Simulation summary

## Cs2Sn2Se2S [C2/m]
r2SCAN+rVV10 results
selenium 4p band centre (filled states only, valence band top at zero): -2.80 eV
number of electrons in occupied 3p states per S atom: 4.9
sulfur 3p band centre (filled states only, valence band top at zero): -2.79 eV

## CsTlHgBr4 [P21/m]
r2SCAN+rVV10 results
mercury 5d band centre (filled states only, valence band top at zero): -5.75 eV
number of electrons in occupied 4p states per Br atom: 5.5
bromine 4p band centre (filled states only, valence band top at zero): -1.28 eV